DFT results

r2SCAN+rVV10 gives the (10-17) surface plane of Ca2PBr in R-3m a surface energy per unit area of 0.60 J m-2.
TM predicts that SrMgAu2Si2 in P-3m1 has an average volume per atom of 19.7 A^3/atom.
r2SCAN+rVV10 gives AcLa2K3S6 in C2/m an average volume per atom of 29.4 A^3/atom.
r2SCAN gives the (10-10) surface plane of PbCuDy in P6_3mc (terminated by half a layer of Dy, with CuPb beneath) a surface energy per unit area of 1.43 J m-2.
r2SCAN+rVV10 with HSE06 band edges gives a tetragonal BaO2(001)/cubic BP(110) stack a valence-band edge of the film above that of the substrate of -0.0910 eV and a conduction-band edge of the film above that of the substrate of 1.82 eV.
optB86b-vdW predicts that In2IrBa in Cmcm has a formation energy per atom of -0.41 eV per atom.
r2SCAN+rVV10 gives C20H20Br4I2N4 in P-1 an average C Bader charge of 0.20 e, an average H Bader charge of 0.05 e, an average N Bader charge of -1.31 e, an average I Bader charge of 0.28 e and an average Br Bader charge of -0.04 e.
HSE06 predicts that the Li_Zn-Li_Zn complex in ZnSe has a metastable (0/-1) level relative to the valence band maximum of 0.55 eV, a metastable (0/-1) level's depth below the conduction band minimum of 1.86 eV, a metastable (-1/-2) level relative to the valence band maximum of 0.48 eV and a metastable (-1/-2) level's depth below the conduction band minimum of 1.94 eV.